Computed values

crystal	theory	remark	result
Pn-3m SiC2N4(110) on Fd-3m Ge(110)	r2SCAN+rVV10	-	work of separation 1.23 J/m²; shortest distance across 1.93 Å; interface dipole 0.98 eV
hexagonal Cr₂AlC(0001) deposited on TiSi₂(010) [Cmcm]	r2SCAN+rVV10	-	work of separation 5.21 J/m²; shortest distance across 2.39 Å; contact potential -0.58 eV
WC-ended W₂C(110) (ζ-Fe2N structure) covered by NiAl(110)	r2SCAN+rVV10	-	work of separation 3.51 J/m²; work of adhesion (at most twice the metal's surface energy) 3.51 J/m²; contact angle 40.8 degrees; spacing 1.48 Å
monoclinic Y₂Si₂O₇(110) deposited on cubic Ge(111)	r2SCAN+rVV10	-	work of separation 0.822 J/m²; shortest distance across 1.93 Å; interface dipole -1.04 eV
Fm-3m Al(110) on F-43m GaN(110)	r2SCAN+rVV10	this method failed a lab check: work of separation	work of separation 2.18 J/m²
trigonal Ge₂Sb₂Te₅(0001) deposited on rhombohedral BaGeF₆(112̄0)	r2SCAN+rVV10	-	work of separation 0.208 J/m²; shortest distance across 3.09 Å; interface dipole -0.0704 eV
tetragonal TaO₂(100) deposited on λ-LaBO₃(011)	r2SCAN+rVV10	this method failed a lab check: work of separation	work of separation 0.497 J/m²
cubic InP(111)B deposited on rhombohedral Sb₂Te₃(0001)	r2SCAN+rVV10	-	work of separation 0.39 J/m²; shortest distance across 3.23 Å; interface dipole 0.31 eV
Hf-ended SrHfO₃(101) (orthorhombic perovskite structure) covered by TiAl(101)	r2SCAN+rVV10	this method failed a lab check: a work of adhesion's change between two substrates	work of separation 1.63 J/m²; work of adhesion (at most twice the metal's surface energy) 1.63 J/m²; contact angle 102 degrees
fcc Au(111) deposited on phase III KNO₃(112̄0)	r2SCAN+rVV10	this method failed a lab check: work of separation	work of separation 0.323 J/m²
F-43m ZnS(110) on Pnma YScO3(100)	r2SCAN+rVV10	-	work of separation 1.25 J/m²; shortest distance across 1.98 Å; interface dipole 1.35 eV
hexagonal AlN(101̄0) deposited on orthorhombic YAlO₃(110)	r2SCAN+rVV10	-	work of separation 2.55 J/m²; shortest distance across 1.79 Å; interface dipole 0.376 eV
cubic AlP(100) deposited on cubic SrTe(100)	r2SCAN+rVV10	-	work of separation 0.75 J/m²; shortest distance across 2.62 Å; interface dipole 1.10 eV
rhombohedral SnSb₂Te₄(0001) deposited on hexagonal CdSe(0001)A	r2SCAN+rVV10	-	work of separation 0.35 J/m²; shortest distance across 3.19 Å; interface dipole -0.49 eV
cubic InSb(110) deposited on rhombohedral KNdTe₂(101̄4)	r2SCAN+rVV10	-	work of separation 0.420 J/m²; shortest distance across 3.00 Å; interface dipole 0.595 eV
rhombohedral Bi₃Se₄(0001) deposited on orthorhombic ZrSi(010)	r2SCAN+rVV10	-	work of separation 0.83 J/m²; shortest distance across 2.30 Å; contact potential 0.43 eV